beryllium telluride (110)/Gd₃Si₅ interface / r²SCAN with HSE06 band edges (remark: this method failed a lab check: a barrier's change between two contacts on one III–V crystal; this method failed a lab check: a barrier's change between two nitrides or other such compounds on Si or Ge; 4f levels left out) / n-type barrier height 1.53 eV / p-type barrier height 0.883 eV
SrCl₂·6H₂O (space group P321, trigonal) / r²SCAN and r²SCAN+rVV10 (remark: signs depend on the cell's orientation) / linear electro-optic coefficient r11 -0.80 pm/V / linear electro-optic coefficient r41 0.67 pm/V
AgIr₃Sc₄ (space group P4/mmm, tetragonal) / DFT-r2SCAN / 450 nm reflectance 34 % / 550 nm reflectance 50 % / 633 nm reflectance 61 % / 650 nm reflectance 62 %
Co₈Fe (space group I4/mmm, tetragonal) / DFT-r2SCAN / bulk elastic modulus 203 GPa
RhAg6Au2 (space group Immm) / DFT-r2SCAN / ρ 12.47 g cm⁻³ / ⟨dNN⟩ 2.810 Å / unit-cell parameter a 4.152 Å / lattice constant b 8.521 Å / cell length c 8.614 Å / average distance from Au to its 12 nearest neighbors 2.893 Å
C₂₇H₂₈AsI₂PPd (space group P1, triclinic) / r²SCAN+rVV10 / Pd 4d orbital occupancy per atom 9.2 / DOS-weighted average of E − E_VBM over occupied Pd 4d states -2.32 eV / C 2p orbital occupancy per atom 3.1 / As 4s orbital occupancy per atom 1.3 / DOS-weighted average of E − E_VBM over occupied As 4s states -10.68 eV / As 4p orbital occupancy per atom 2.7
CoW on an a-ZrO₂ substrate / DFT-r2SCAN (remark: a learned potential made the glass) / electrode work function (WF) after interface cleavage 4.431 eV / work of separation with slabs frozen at the interface geometry 3.034 J/m²
Cd₆O₈Rh (space group Fm3̄m, cubic) / DFT-r2SCAN / Vzz at the Cd nucleus 5.51 ×10²¹ V/m² / asymmetry parameter η of the Cd EFG tensor 0.48 / Vzz at the Rh nucleus -15.7 ×10²¹ V/m² / asymmetry parameter η of the Rh EFG tensor 0.00
Ag₂La₅Ru (space group Pbam, orthorhombic) / DFT-r2SCAN / 400–700 nm absorption cross section per volume of a sphere in water in the small-particle limit 20 μm²/μm³ / 700–1350 nm absorption cross section per volume of a sphere in water in the small-particle limit 5.3 μm²/μm³
Ge₂LaNbO₈ (space group I4̄, tetragonal) / DFT-HSE06 / formation energy from the elements -2.39 eV/atom
In₃O₇W (space group P1, triclinic) / r²SCAN+U shifted to the HSE06 gap / RI (long-wavelength limit) 2.30 / clamped-ion dielectric permittivity ε(∞) 5.28 / index of refraction at 589 nm 2.42 / long-wavelength birefringence 0.083 / birefringence (λ = 589 nm) 0.152 / lowest photon energy with direct absorption coefficient α_dir ≥ 1 μm⁻¹ 1.48 eV
Nb₆RuZn (space group Pm3̄, cubic) / DFT-r2SCAN / 400–700 nm absorption cross section per volume of a sphere in water in the small-particle limit 9.8 μm²/μm³ / 700–1350 nm absorption cross section per volume of a sphere in water in the small-particle limit 2.5 μm²/μm³
Ca₂ClO₄V (space group Pbcm, orthorhombic), fluorine atom occupying an oxygen lattice site (F_O), Wyck. 8e, frac. coords [0.21, 0.57, 0.03] / r²SCAN with HSE06 band edges (remark: further charges may be stable) / PL FWHM (300 K, hole capture, initial charge 0) 0.73 eV
AlHfOsV (space group F4̄3m, cubic) / DFT-r2SCAN / ρ 11.75 g cm⁻³ / energy relative to competing phases 114 meV atom⁻¹ / cohesive energy 6.16 eV/atom / N(EF) 0.85 per eV per atom
CsHgAsS3 (space group P21/c) / r²SCAN+rVV10 / rms vibrational amplitude of As in the a direction at 298 K 0.127 Å / root-mean-square displacement of arsenic atoms along b at 298 K 0.135 Å / rms displacement of As along c at 298 K 0.134 Å / rms vibrational amplitude of S in the a direction at 298 K 0.146 Å / root-mean-square displacement of sulfur atoms along b at 298 K 0.151 Å / rms displacement of S along c at 298 K 0.140 Å
Br₂Li₅N (space group Immm, orthorhombic), at 300 kelvin / DFT-r2SCAN / κL,a 2.9 W/(m·K) / κph ∥ b 2.0 W/(m·K) / c-axis phonon thermal conductivity kph 1.8 W/(m·K)
hexagonal Zr₅Si₃ (101̄0)/hexagonal tungsten disulfide (0001) / r²SCAN+rVV10 (remark: this method failed a lab check: work of separation) / interfacial work of separation 1.62 J/m²
SrMg2Zn2In2 (space group R-3m) / DFT-r2SCAN / ε2 at 3 eV excluding the intraband (Drude) term 13 / ε2 at 5 eV excluding the intraband (Drude) term 3.1
Ir₂Nb₅Ta₅ (space group C2/m, monoclinic) / DFT-r2SCAN / real part of the relative permittivity at 633 nm -8.5 / dielectric loss factor ε″ at 633 nm wavelength 28
Hg₂P₄SiSn (space group I4̄, tetragonal) / DFT-r2SCAN / lattice thermal conductivity along the most conductive direction at 300 K (BTE, r2SCAN) 1.99 W/(m·K)
AlAu₃Ga (space group Pmmn, orthorhombic) / DFT-r2SCAN / spectral extent of optical hyperbolicity 0.00 eV / ⟨ε2^inter⟩ (800–2500 nm) 42
Ba₅In₄S₇Te₄ (space group Imm2, orthorhombic), neutral vacant tellurium site (Va_Te), 4d site (0, 0.09, 0.65), under Te-rich conditions / r²SCAN+rVV10 / E_f (unrelaxed) 3.00 eV / total moment difference (final − initial) 0.0 μ_B
CsNiVBr6 (space group C2) / r²SCAN+U+rVV10 / V–Br nearest-neighbor distance 2.52 Å / Ni–Br nearest-neighbor distance 2.55 Å / Cs–Br nearest-neighbor distance 3.55 Å
cubic manganese selenide (100) deposited on tetragonal sodium octafluoroprotactinate(V) (001) / r²SCAN+rVV10 with HSE06 band edges / valence band discontinuity ΔEv (positive if higher in MnSe) 5.05 eV / conduction band discontinuity ΔEc (positive if higher in MnSe) 0.94 eV